Calculated properties

## V3Mo7 [C2/m]
r2SCAN results
3d-projected electron count per V site in the occupied bands: 3.8
E_F-referenced center of mass of the occupied V 3d partial DOS: -1.78 eV
4d-projected electron count per Mo site in the occupied bands: 5.2
E_F-referenced center of mass of the occupied Mo 4d partial DOS: -2.56 eV

## SrNi2Sn2 [Fddd]
r2SCAN results
3d-projected electron count per Ni site in the occupied bands: 9.0
E_F-referenced center of mass of the occupied Ni 3d partial DOS: -1.75 eV
5s-projected electron count per Sn site in the occupied bands: 1.6
E_F-referenced center of mass of the occupied Sn 5s partial DOS: -7.63 eV
5p-projected electron count per Sn site in the occupied bands: 3.2
E_F-referenced center of mass of the occupied Sn 5p partial DOS: -2.80 eV

## RbFe3P3O8F6 [C2/c]
r2SCAN+U results
2p-projected electron count per O site in the occupied bands: 5.1
centre of gravity of the occupied O 2p states with respect to the top of the valence band: -4.97 eV
2p-projected electron count per F site in the occupied bands: 5.6
centre of gravity of the occupied F 2p states with respect to the top of the valence band: -6.79 eV

## Lu4Rh7Ge6 [Im-3m]
r2SCAN results
4s-projected electron count per Ge site in the occupied bands: 1.3
E_F-referenced center of mass of the occupied Ge 4s partial DOS: -9.21 eV
4p-projected electron count per Ge site in the occupied bands: 2.8
E_F-referenced center of mass of the occupied Ge 4p partial DOS: -3.39 eV